We ran HSE06 on tungsten substituting for hafnium adjacent to zirconium substituting for hafnium in monoclinic hafnium oxide in P21/c (remark: some electrons of W_Hf–Zr_Hf(-3) may be the host's own; shallow levels aren't counted) and found that its most negative thermodynamically stable charge state is -3 e. When a lanthanum-site vacancy adjacent to an oxygen-site vacancy in hexagonal lanthanum oxide in P-3m1 is calculated with HSE06 (remark: v_La–v_O(-5) may not be converged; shallow levels aren't counted), the most negative thermodynamically stable charge state is -5 e. When fluorine substituting for oxygen adjacent to nitrogen substituting for oxygen in cubic yttrium oxide in Ia-3 is calculated with HSE06 (remark: shallow levels aren't counted), the most negative thermodynamically stable charge state is -2 e.